First-principles data

Cd2PbSSe2 (P-3m1, No. 164) by TM => conventional cell volume 141.6 Å³, number of formula units Z 1
Cd8GeSb15Si8 (C2, No. 5) by HSEsol => cell volume V (64 atoms) 1853 Å³